First-principles data

Compound & Space group & Case & Method & Result \\
\hline
C2H5N4O3PZn & C2/c & - & r2SCAN+rVV10 & E$_{form}$ -0.8 eV/atom \\
NpNa$_{4}$Sb$_{3}$Te$_{8}$ & No. 166 & - & r2SCAN+rVV10 & average volume per atom 32 Å³ per atom \\
ullmannite-type BiIrSe & - & (001) surface, 6.3-Å-thick slab & HSE12s+SOC & calculated minimum direct band gap 0.717 eV \\
Pr$_{5}$Si$_{2}$O$_{17}$Se$_{3}$F & No. 2 & F self-interstitial, at the chemical potential limit most favorable to the defect & r2SCAN with HSE06 band edges & E$_{form}$ at the VBM (q = 0) 2.34 eV; E$_{form}$ at the VBM (q = -1) 3.45 eV \\
ScBa$_{2}$F$_{8}$ & No. 12 & - & HSE06 & calculated band gap 2.0 eV \\
AlBiBaO$_{4}$ & No. 11 & - & r2SCAN & vibrational Helmholtz free energy at 50 K 60 meV per atom; vibrational Helmholtz free energy at 100 K 57 meV per atom; vibrational Helmholtz free energy at 200 K 42 meV per atom; vibrational Helmholtz free energy at 298 K 20 meV per atom; vibrational Helmholtz free energy at 600 K -86 meV per atom; vibrational Helmholtz free energy at 1000 K -282 meV per atom \\
Na$_{4}$GeO$_{3}$ & No. 9 & - & r2SCAN + SOC & valence-band spin splitting 0.00 meV; conduction-electron spin splitting 0.00 meV \\
AlAu$_{3}$Ag$_{2}$ & No. 65 & - & r2SCAN & electronic density of states at the Fermi level N(E$_{F}$) 0.28 per eV per atom \\
Zn$_{5}$Au$_{5}$Ag$_{2}$ & No. 12 & - & r2SCAN & ε$_{1}$ at 633 nm -17; Im(ε) at 633 nm 11 \\
Mg$_{2}$HgBeS$_{4}$ & No. 160 & - & LDA & E$_{form}$ -1.0 eV/atom \\
RhSb2 & Pnnm & - & r2SCAN & unscreened intraband plasma energy 3.36 eV; smallest principal value of unscreened ħω_p 2.43 eV; lowest plasmon energy 17.96 eV; α$_{s}$ (opaque sample) 52 %; luminous transmittance T$_{lum}$ for a 10 nm thin film 23 %; width of the hyperbolic region 0.37 eV \\
Rb3Au3Sb2 & R-3m & electrons & r2SCAN + SOC & (S²σ/τ)_max at room temperature 10 ×10¹⁰ W/(m K² s); (S²σ/τ)_max at T = 600 K 30 ×10¹⁰ W/(m K² s); (S²σ/τ)_max at T = 900 K 50 ×10¹⁰ W/(m K² s) \\
CaYPdGa & Amm2 & - & r2SCAN & ε$_{1}$ at 633 nm -7.4; Im(ε) at 633 nm 13 \\
iron orthoniobate & No. 119 & - & r2SCAN+U & electron band mass 0.58 m0 \\
tetradymite-type Sb2SeTe2 & R-3m & - & optB88-vdW & lowest zone-center optical phonon frequency (negative if imaginary) 48.60 cm⁻¹ \\
Rb2HfH6 & Ama2 & - & r2SCAN & elastic tensor component C$_{44}$ 20.6 GPa; elastic tensor component C$_{55}$ 7.0 GPa; elastic tensor component C$_{66}$ 17.9 GPa \\